Simulation summary

## Sr3SiO5(110) (P4/ncc) covered by Mo2C(010) (Pbcn)
r²SCAN+rVV10 results
remark: this method failed a lab check: work of separation
work of separation: 1.68 J/m²

## trigonal BiCl6KPb (P-31c, no. 163)
r²SCAN+rVV10 results
electron density of states mass: 0.91 m_e
effective density of conduction states at 300 K: 2.2e+19 per cm³
distance to the next conduction band: 0.03 eV
hole mass: 2.5 m_e
hole density of states mass: 2.2 m_e
effective density of valence states at 300 K: 8.4e+19 per cm³

## SrRhAl9 (P63/mmc)
r2SCAN results
mean interband ε2 from 800 to 2500 nm: 48

## cubic CdPo (F-43m, no. 216), (1 1 0)-oriented surface, 14.2 Å thick film
r2SCAN results
surface ionization energy: 5.06 eV

## hexagonal C2SbSc4Se (P-6m2, no. 187)
r2SCAN results
colour CIELAB (L*): 73
colour CIELAB (a*): -8
colour CIELAB (b*): 4
colour CIELAB (C*): 9

## monoclinic La2O11Te4 (C2/c, no. 15), (0 0 1)-oriented surface, terminated by half a plane of O over Te
r2SCAN results
outer atoms move out from slab middle (O): -0.54 Å

## Mg5ZnS2Te4 (P3m1), +2.4% biaxial strain in the (0001) plane
PET-MAD-S 1.6 (machine-learned potential) results
lowest optical phonon at the zone centre (negative if imaginary): 22.17 cm⁻¹

## SiO2(10-10) (P3221) on top of CuAlO2(11-20) (P63/mmc)
r²SCAN+rVV10 with HSE06 band edges results
valence offset (film less substrate): -2.76 eV
conduction offset (film less substrate): 1.60 eV

## CoRuAs (F-43m)
WC results
volume: 14.1 Å³/atom

## BeTe(110) (F-43m) on top of BaTiO3(110) (P4mm)
r²SCAN+rVV10 with HSE06 band edges results
valence offset (film less substrate): 3.39 eV
conduction offset (film less substrate): 2.49 eV

## Rb3AgMg2Cl8 (P-3m1)
r²SCAN+rVV10 results
electron density of states mass: 0.45 m_e
effective density of conduction states at 300 K: 7.7e+18 per cm³
distance to the next conduction band: 1.57 eV
hole mass: 8.1 m_e
hole density of states mass: 20 m_e
effective density of valence states at 300 K: 2.3e+21 per cm³

## orthorhombic CaCo2PSi (Fmm2, no. 42)
PBEsol results
density of states within about 0.4 eV of the Fermi level: 0.634 states/eV per atom

## tetragonal Pt4RhTa5 (P4/mmm, no. 123)
r2SCAN results
elastic constant (C11): 483 GPa
elastic constant (C12): 127 GPa
elastic constant (C13): 173 GPa
elastic constant (C33): 469 GPa
elastic constant (C44): 151 GPa
elastic constant (C66): 44.1 GPa

## monoclinic MnO6OsSb2 (P21/c, no. 14)
r²SCAN+U results
hole mass (at 22° from the normal to the bc plane): 1.1 m_e
hole mass (at 3° from [10−1]): 1.9 m_e
hole mass (along b): 3.5 m_e

## cubic CaIr4Y (F-43m, no. 216), (001) biaxial strain, ε = +2%
HSE06 results
lowest optical phonon at the zone centre (negative if imaginary): -33.21 cm⁻¹

## Sc5Mg2Hf2Ga4B16 (R-3m)
PBEsol results
mean surface energy of the equilibrium shape: 1.45 J/m²
share of the equilibrium shape on its main form of face: 63 %
flatness of the equilibrium shape: 3.29
elongation of the equilibrium shape: 1
formation energy of a 5 nm particle: -0.542 eV per atom

## tetragonal Al2Cu2IrPtZr2 (P-4m2, no. 115)
r2SCAN results
volume: 15.7 Å³/atom

## monoclinic ordered Sb2Se1.5Te1.5 (Cm, no. 8)
M06-HF results
calculated band gap: 4.03 eV
measured: Sb2Se1.5Te1.5 (alloy): optical gap 0.09 eV (optical properties)

## BaCmCl5 (C2/c)
r²SCAN+rVV10 results
effective density of valence states at 300 K: 2.9e+19 per cm³
distance to the next valence band of its spin: 0.31 eV
distance to the valence top of the other spin: 0.22 eV

## tetragonal BaBiFMg (P4/nmm, no. 129), free holes
r²SCAN + SOC results
remark: The undoped crystal's own electrons and holes change the coefficient by 10 μV/K or more up to 10¹⁸ per cm³ at 900 K, and the second set's often at heavier doping and lower temperature too. Those values hang on the gap, and on giving electrons and holes the same relaxation time. r2SCAN usually makes a gap too narrow. HSE06 gives these bands a gap of 0.90 eV
Seebeck coefficient at 300 K (doping 1e+18 per cm³): 458 μV/K
Seebeck coefficient at 300 K (doping 1e+19 per cm³): 260 μV/K
Seebeck coefficient at 300 K (doping 1e+20 per cm³): 79 μV/K
Seebeck coefficient at 300 K (doping 1e+21 per cm³): 40 μV/K

## Li3TaSSe3 (R3m)
HSE06 results
calculated smallest direct gap: 3.999 eV

## Fr2PoBr6 (Fm-3m)
HSE06 results
calculated least direct gap: 3.47 eV
calculated band gap with spin-orbit coupling: 2.38 eV
calculated least direct gap with spin-orbit coupling: 2.69 eV

## orthorhombic Au2O7Se2 (Pba2, no. 32)
r²SCAN + SOC results
remark: The undoped crystal's own electrons and holes change the coefficient by 10 μV/K or more up to 10¹⁸ per cm³ at 900 K, and the second set's often at heavier doping and lower temperature too. Those values hang on the gap, and on giving electrons and holes the same relaxation time. r2SCAN usually makes a gap too narrow. HSE06 gives these bands a gap of 3.03 eV; The holes are so heavy that they may hop rather than move in bands, which the calculation assumes
undoped conductivity over relaxation time (900 K): 0.00033 ×10¹⁸ per Ω m s

## rhombohedral ordered SrHf0.5Zr0.5N2 (R-3m, no. 166)
HSE06 results
calculated band gap: 1.17 eV

## triclinic LiMo2O8Y (P-1, no. 2), n-type carriers
r²SCAN + SOC results
remark: The electrons are so heavy that they may hop rather than move in bands, which the calculation assumes
Seebeck coefficient at 600 K (doping 1e+18 per cm³): -823 μV/K
Seebeck coefficient at 600 K (doping 1e+19 per cm³): -624 μV/K
Seebeck coefficient at 600 K (doping 1e+20 per cm³): -426 μV/K
Seebeck coefficient at 600 K (doping 1e+21 per cm³): -226 μV/K

## monoclinic Bi2IrMgO6 (P21/c, no. 14)
r2SCAN results
net moment: 0.10 μB/atom

## tetragonal AgAs2La2MnO2 (P-4m2, no. 115)
r2SCAN results
nearest neighbours (La–O): 2.39 Å
nearest neighbours (Ag–As): 2.61 Å
nearest neighbours (Mn–As): 2.61 Å

## Ca3In2Si3O12 (Ia-3d), Al on Si's site, in the growth that favours it most
r²SCAN with HSE06 band edges results
remark: further charges may be stable
formation energy with Fermi level in mid gap: 0.17 eV

## FeCo2Pt (I-4m2), (100) surface, 7.2 Å film
PBEsol results
density of states within about 0.2 eV of the Fermi level: 1.089 states/eV per atom
spin polarisation near the Fermi level: -60.78 %
largest spin moment on one atom: 2.993 μB

## orthorhombic AsB3O6 (P212121, no. 19)
r²SCAN+rVV10 results
density: 2.63 g/cm³
energy above competing phases: 56 meV/atom
cohesive energy: 6.11 eV/atom

## rhombohedral Fe2MnNi6O16Si3 (R3m, no. 160)
r2SCAN results
remark: the magnetic order is undecided
largest atomic moment: 4.15 μB
magnetisation: 0.73 T
lead of parallel spins over the best other order: -101 meV per magnetic atom

## trigonal GeO6SrTe (P312, no. 149), Sb(Ge) center, at the defect's most favorable μ limit
r²SCAN with HSE06 band edges results
remark: further charges may be stable
formation energy with Fermi level at valence band top (charge +1): -2.91 eV
formation energy with Fermi level at valence band top (charge -1): 6.42 eV